First-principles data

Task: estimate the r2SCAN meta-GGA result for cubic AlCuY2 in Fm-3m, no. 225.
Answer: softest optical mode frequency at q = 0 (negative if unstable) 62.85 cm⁻¹